## CoO2 (C2/m)
HSE06, on the structure from r2SCAN+U, of the electrons alone, at long wavelengths results
n (HSE06): 3.031
HSE06-calculated refractive-index anisotropy Δn: 0.091